PBEsol run on WTi2Ge3 [Amm2, No. 38] finished: volume of the unit cell (12 atoms) = 184.4 Å³
SG4 run on Sc2PSe [C2/m] finished: cell volume V = 149.9 Å³, number of formula units Z = 2
r2SCAN+U+rVV10 run on TlCu3O2 [R-3m, No. 166] finished: cell volume V (hexagonal axes, 36 atoms) = 587.5 Å³
HSE06 run on SrInGaSnO6 [R3, No. 146] finished: unit cell volume (hexagonal axes, Z = 3) = 378.4 Å³, volume per atom = 12.61 Å³